First-principles data

potassium bromoplatinite (K<sub>2</sub>PtBr<sub>4</sub>) (P4/mmm, tetragonal) by DFT (PBE) => unit cell volume (7 atoms) 252.0 Å³
AgBaSiGe<sub>2</sub> (I4mm, tetragonal) by DFT (PBEsol) => unit cell volume 214.6 Å³, number of atoms in the cell 10, volume per atom 21.46 Å³
NbCoC2 (P4/mmm) by hybrid DFT (HSE06) => unit cell volume (Z = 1) 39.38 Å³
PdAu (P3m1, trigonal) by DFT (r2SCAN) => unit cell volume (Z = 2) 65.05 Å³, volume per atom 16.26 Å³
Li6Mn2ON2S (P4bm) by DFT (r2SCAN) => unit cell volume (Z = 2) 263.8 Å³, volume per atom 10.99 Å³
NaSc2AuO4 (C2/m) by WC => unit cell volume 221.6 Å³, number of formula units Z 2
BiAlV (P3<sub>1</sub>12, trigonal) by PET-OMat-S (machine-learned potential) => unit cell volume (9 atoms) 168.5 Å³
InTe (I4/mcm) by DFT (PBE) => unit cell volume (16 atoms) 538.9 Å³